fluoborite (BF3Mg3O3) / r2SCAN+rVV10 / density 3.05 g cm⁻³ / decomposition energy (negative if stable) -18 meV atom⁻¹ / crystal binding energy relative to isolated atoms 5.68 eV/atom [observed: density 2.98 g/cm³ (fluoborite, natural mineral)]